First-principles data

We ran r²SCAN on PdNi₆Ti [P4/mmm] and found that its permittivity at 633 nm (ε1) is -11 and its permittivity at 633 nm (ε2) is 33.